Computed values

| crystal | symmetry | system | functional | electronic heat capacity coefficient γ [mJ/(mol K²)] |
|---|---|---|---|---|
| CrMo2C2 | C2/m | - | PBEsol+DMFT | 23.140 |
| CaPd₂Au₄(101) surface | I4/mmm | film 8.4 angstroms in thickness | PBEsol+DMFT | 4.431 |
| D022 VPd₃ | - | applied [100]–[001] shear of +4.5% | PBEsol+DMFT | 15.716 |
| Zr₄Ir₂Co | R-3m | -1% (0001) biaxial strain | PBEsol+DMFT | 22.253 |
| RuGe₄ | P3₁21 | - | PBEsol+DMFT | 3.555 |
| ordered Hf₀.₅Ti₀.₅B₂ | P6/mmm | - | PBEsol+DMFT | 0.858 |
| anti-CdI2-type Ti₂O | P-3m1 | - | PBEsol+DMFT | 2.955 |
| Co7Ni | I4/mmm | - | PBEsol+DMFT | 423.20 |